Computed values

With vdW-DF3-opt1, we obtain for SnSi4Ge2C3 (space group Cm) (remark: doubtful: it includes the strain energy of another functional's geometry) an energy of mixing ΔE_mix (reference states: SnSi4Ge5 and SnSi4C5, both in space group Imm2) of 278.4 meV atom⁻¹.